r²SCAN gives TmCuAl in P-62m a reflectance at 450 nm of 55 %, a reflectance at 550 nm of 54 %, a reflectance at 633 nm of 54 % and a reflectance at 650 nm of 55 %.
r²SCAN predicts that Ca2AgSn in Fm-3m has a reflectance at 450 nm of 53 %, a reflectance at 550 nm of 47 %, a reflectance at 633 nm of 50 % and a reflectance at 650 nm of 51 %.
r²SCAN predicts that Ni₂ZnGa₂ in P4/mbm has a reflectance at 450 nm of 48 %, a reflectance at 550 nm of 58 %, a reflectance at 633 nm of 61 % and a reflectance at 650 nm of 61 %.
r²SCAN predicts that Y₃Zn₂Al₄ in C2/m has a reflectance at 450 nm of 49 %, a reflectance at 550 nm of 42 %, a reflectance at 633 nm of 45 % and a reflectance at 650 nm of 47 %.
r²SCAN gives MgRhAg in P3m1 a reflectance at 450 nm of 52 %, a reflectance at 550 nm of 56 %, a reflectance at 633 nm of 56 % and a reflectance at 650 nm of 56 %.
r²SCAN predicts that Sc₂Co in I4/mmm has a reflectance at 450 nm of 44 %, a reflectance at 550 nm of 47 %, a reflectance at 633 nm of 51 % and a reflectance at 650 nm of 50 %.
r²SCAN predicts that Y₂Au₄Zn in C2/m has a reflectance at 450 nm of 46 %, a reflectance at 550 nm of 54 %, a reflectance at 633 nm of 54 % and a reflectance at 650 nm of 53 %.
r²SCAN predicts that Ca₂Pd₂Zn₁₅ in R3̄m has a reflectance at 450 nm of 64 %, a reflectance at 550 nm of 66 %, a reflectance at 633 nm of 73 % and a reflectance at 650 nm of 74 %.
r²SCAN predicts that LaAu₁₀Zn₂ in Fmmm has a reflectance at 450 nm of 51 %, a reflectance at 550 nm of 70 %, a reflectance at 633 nm of 73 % and a reflectance at 650 nm of 74 %.
r²SCAN predicts that Pd6BeSb2 in P-62m has a reflectance at 450 nm of 54 %, a reflectance at 550 nm of 53 %, a reflectance at 633 nm of 50 % and a reflectance at 650 nm of 51 %.
r²SCAN predicts that MgAg₃Zn₈ in P3m1 has a reflectance at 450 nm of 74 %, a reflectance at 550 nm of 71 %, a reflectance at 633 nm of 68 % and a reflectance at 650 nm of 68 %.
r²SCAN gives HfPt₈ in I4/mmm a reflectance at 450 nm of 53 %, a reflectance at 550 nm of 59 %, a reflectance at 633 nm of 63 % and a reflectance at 650 nm of 64 %.
r²SCAN predicts that Ca₂ScHfP₄ in P2/m has a reflectance at 450 nm of 32 %, a reflectance at 550 nm of 36 %, a reflectance at 633 nm of 37 % and a reflectance at 650 nm of 37 %.
r2SCAN+rVV10 predicts that VSe₂ in P6₃/mmc has a reflectance at 450 nm of 32 %, a reflectance at 550 nm of 36 %, a reflectance at 633 nm of 42 % and a reflectance at 650 nm of 44 %.
r²SCAN gives Ca₆MgZn₅ in Cmmm a reflectance at 450 nm of 59 %, a reflectance at 550 nm of 55 %, a reflectance at 633 nm of 50 % and a reflectance at 650 nm of 49 %.
r²SCAN gives Ca2LaAg6 in P6/mmm a reflectance at 450 nm of 58 %, a reflectance at 550 nm of 66 %, a reflectance at 633 nm of 72 % and a reflectance at 650 nm of 72 %.
r²SCAN gives Sc₄MgSnC₂ in P6̄m2 a reflectance at 450 nm of 39 %, a reflectance at 550 nm of 49 %, a reflectance at 633 nm of 52 % and a reflectance at 650 nm of 52 %.
r²SCAN predicts that ErMnGe in Pnma has a reflectance at 450 nm of 48 %, a reflectance at 550 nm of 44 %, a reflectance at 633 nm of 44 % and a reflectance at 650 nm of 46 %.
r²SCAN gives MoCr₄Ir in F4̄3m a reflectance at 450 nm of 61 %, a reflectance at 550 nm of 68 %, a reflectance at 633 nm of 69 % and a reflectance at 650 nm of 69 %.
r2SCAN+rVV10 predicts that SrAg₃Sb₂ in C2/m has a reflectance at 450 nm of 47 %, a reflectance at 550 nm of 45 %, a reflectance at 633 nm of 43 % and a reflectance at 650 nm of 43 %.
r²SCAN predicts that V₅Mo₃ in P4/mmm has a reflectance at 450 nm of 57 %, a reflectance at 550 nm of 60 %, a reflectance at 633 nm of 60 % and a reflectance at 650 nm of 61 %.
r²SCAN gives LaPtGa2Si in I4mm a reflectance at 450 nm of 52 %, a reflectance at 550 nm of 56 %, a reflectance at 633 nm of 56 % and a reflectance at 650 nm of 55 %.
r²SCAN gives Ta₃IrAl₂C in Fd3̄m a reflectance at 450 nm of 50 %, a reflectance at 550 nm of 51 %, a reflectance at 633 nm of 54 % and a reflectance at 650 nm of 55 %.
r²SCAN predicts that Ni2Ta9S6 in P-62m has a reflectance at 450 nm of 43 %, a reflectance at 550 nm of 44 %, a reflectance at 633 nm of 52 % and a reflectance at 650 nm of 53 %.
r²SCAN predicts that MgZrZn in I4mm has a reflectance at 450 nm of 52 %, a reflectance at 550 nm of 48 %, a reflectance at 633 nm of 54 % and a reflectance at 650 nm of 55 %.
r²SCAN predicts that Rh₃P₂ in P4̄m2 has a reflectance at 450 nm of 53 %, a reflectance at 550 nm of 50 %, a reflectance at 633 nm of 48 % and a reflectance at 650 nm of 48 %.
r²SCAN predicts that SnSbO₄ in I4₁md has a reflectance at 450 nm of 6 %, a reflectance at 550 nm of 17 %, a reflectance at 633 nm of 18 % and a reflectance at 650 nm of 17 %.
r²SCAN predicts that Ta₃Nb₄ in I4/mmm has a reflectance at 450 nm of 50 %, a reflectance at 550 nm of 45 %, a reflectance at 633 nm of 49 % and a reflectance at 650 nm of 52 %.
r²SCAN predicts that TiVMnFe in F4̄3m has a reflectance at 450 nm of 49 %, a reflectance at 550 nm of 51 %, a reflectance at 633 nm of 53 % and a reflectance at 650 nm of 53 %.
r²SCAN predicts that HfZrPt in Pnma has a reflectance at 450 nm of 43 %, a reflectance at 550 nm of 48 %, a reflectance at 633 nm of 50 % and a reflectance at 650 nm of 49 %.
r²SCAN predicts that Sr₂Au₃Ga₅ in Ibam has a reflectance at 450 nm of 57 %, a reflectance at 550 nm of 65 %, a reflectance at 633 nm of 66 % and a reflectance at 650 nm of 66 %.
r²SCAN predicts that La₄ON₃ in Cmmm has a reflectance at 450 nm of 19 %, a reflectance at 550 nm of 16 %, a reflectance at 633 nm of 13 % and a reflectance at 650 nm of 12 %.